When Cl6CsNi2Rb [P-6m2] is calculated with MACE-MPA-0+D3(BJ) (machine-learned potential), the conventional cell volume (10 atoms) is 259.4 Å³ and the volume per atom is 25.94 Å³. We ran r2SCAN+rVV10 on AuMgS4ScSi [P3m1] and found that its unit cell volume (8 atoms) is 163.4 Å³. When SnGeSe2 [P4/mmm] is calculated with OFR2, the unit-cell volume is 96.54 Å³ and the number of atoms in the cell is 4. We ran SevenNet-0 (machine-learned potential) on LaYIn2O6 [Pmn21] and found that its cell volume is 279.1 Å³ and its number of formula units Z is 2. When AgScSe2 [R-3m] is calculated with r2SCAN+rVV10, the unit cell volume (hexagonal axes) is 260.0 Å³, the number of atoms in the cell is 12 and the volume per atom is 21.67 Å³. We ran r2SCAN on Ga5Zn2 [R-3m] and found that its unit-cell volume (hexagonal axes) is 378.0 Å³, its number of atoms in the cell is 21 and its volume per atom is 18.00 Å³. We ran r2SCAN+U on Ba2MnO6Ta [I4/mmm] and found that its conventional cell volume is 269.4 Å³ and its number of atoms in the cell is 20. When Cr11MnAsP6 [Pm] is calculated with PBE, the unit-cell volume (Z = 1) is 229.9 Å³ and the volume per atom is 12.10 Å³. We ran r2SCAN+D3(BJ) on NbS5Se5W4 [Cm] and found that its unit cell volume is 583.3 Å³ and its number of atoms in the cell is 30. When Cr3O4Sr [Pm-3n] is calculated with r2SCAN+U, the unit cell volume is 193.4 Å³, the number of atoms in the cell is 16 and the volume per atom is 12.09 Å³. We ran PET-MAD-S 1.6 (machine-learned potential) on GaAlN2 [R3m] and found that its conventional cell volume (hexagonal axes, 12 atoms) is 130.9 Å³. When AgBGeS4 [I-4] is calculated with vdW-DF2, the unit cell volume (14 atoms) is 308.4 Å³.